{"compound": "Ag2 Mg1 Se2", "space_group": "P-42m, tetragonal", "method": "r2SCAN", "total magnetic moment per atom [Bohr magnetons per atom]": 0.00}
{"compound": "Ni1 Sb2 Sc2", "space_group": "Pn-3m, cubic", "method": "r2SCAN", "total magnetic moment per atom [Bohr magnetons per atom]": 0.00}
{"compound": "LuYAg2S4", "space_group": "Imm2", "method": "r2SCAN+rVV10", "total magnetic moment per atom [Bohr magnetons per atom]": 0.00}
{"compound": "Au7 K2 Zn3", "space_group": "P-6m2, hexagonal", "method": "r2SCAN", "total magnetic moment per atom [Bohr magnetons per atom]": 0.00}
{"compound": "Br2 Ra2 Rb1 Sb1", "space_group": "P63/mmc, hexagonal", "method": "r2SCAN+rVV10", "total magnetic moment per atom [Bohr magnetons per atom]": 0.00}
{"compound": "Cd1 Cu2 Y2", "space_group": "Cmmm, orthorhombic", "method": "r2SCAN", "total magnetic moment per atom [Bohr magnetons per atom]": 0.00}
{"compound": "wurtzite LiF", "method": "PBE0", "total magnetic moment per atom [Bohr magnetons per atom]": 0.00}
{"compound": "YOBr", "space_group": "P4/nmm", "method": "r2SCAN+D4", "total magnetic moment per atom [Bohr magnetons per atom]": 0.00}
{"compound": "As2 P7 Sn12", "space_group": "P3m1, trigonal", "method": "r2SCAN", "total magnetic moment per atom [Bohr magnetons per atom]": 0.00}
{"compound": "N3 Pa1 Ta1", "space_group": "R3c, rhombohedral", "method": "r2SCAN", "total magnetic moment per atom [Bohr magnetons per atom]": 0.06}
{"compound": "Ba2TmNbO6", "space_group": "I4/m", "method": "PBE", "remark": "4f moments left out", "total magnetic moment per atom [Bohr magnetons per atom]": 0.00}
{"compound": "Br1 F5", "space_group": "Cmc21, orthorhombic", "method": "r2SCAN+rVV10", "total magnetic moment per atom [Bohr magnetons per atom]": 0.00}
{"compound": "CeFeO3", "space_group": "Pnma", "method": "r2SCAN+U", "total magnetic moment per atom [Bohr magnetons per atom]": 0.00}
{"compound": "I2 Pb1", "space_group": "Pa-3, cubic", "method": "PBE", "total magnetic moment per atom [Bohr magnetons per atom]": 0.00}
{"compound": "Al3 Ba1 Pd1", "space_group": "I4mm, tetragonal", "method": "PBEsol", "total magnetic moment per atom [Bohr magnetons per atom]": 0.00}
{"compound": "SrLa2Ni3Sn3", "space_group": "C2/m", "method": "r2SCAN", "total magnetic moment per atom [Bohr magnetons per atom]": 0.00}
{"compound": "CsRb2KW2O8", "space_group": "P-3m1", "method": "r2SCAN", "total magnetic moment per atom [Bohr magnetons per atom]": 0.00}
{"compound": "PtThO4", "space_group": "P21212", "method": "r2SCAN+rVV10", "total magnetic moment per atom [Bohr magnetons per atom]": 0.00}
{"compound": "ScMgPd", "space_group": "P-62m", "method": "r2SCAN", "total magnetic moment per atom [Bohr magnetons per atom]": 0.00}
{"compound": "F5 Mn1 O1 Sb1", "space_group": "P1, triclinic", "method": "r2SCAN+U", "total magnetic moment per atom [Bohr magnetons per atom]": 0.00}
{"compound": "Be2 Cl6 Mg1", "space_group": "C2, monoclinic", "method": "r2SCAN+rVV10", "total magnetic moment per atom [Bohr magnetons per atom]": 0.00}
{"compound": "LuMo6Se8 Chevrel phase", "method": "r2SCAN", "total magnetic moment per atom [Bohr magnetons per atom]": 0.00}
{"compound": "Ag1 Ba1", "space_group": "Pm-3m, cubic", "method": "r2SCAN", "total magnetic moment per atom [Bohr magnetons per atom]": 0.00}
{"compound": "Cr1 F6 K1 Pd1", "space_group": "R-3m, rhombohedral", "method": "r2SCAN+U", "total magnetic moment per atom [Bohr magnetons per atom]": 0.56}